First-principles data

Q: What does DFT (r2SCAN) give for anti-Ruddlesden–Popper Ca4As2O [I4/mmm]?
A: The conventional cell volume is 318.5 Å³, the number of atoms in the cell is 14 and the volume per atom is 22.75 Å³.

Q: What does DFT (PBEsol) give for YSc2InN4 [Pmmm]?
A: The conventional cell volume (8 atoms) is 99.00 Å³.

Task: estimate the DFT (LDA) result for In4Ga2P3As3 [Cm].
Answer: conventional cell volume (24 atoms) 585.7 Å³

Task: estimate the r2SCAN+rVV10 result for CeHBr [R-3m].
Answer: conventional cell volume (hexagonal axes, 18 atoms) 421.2 Å³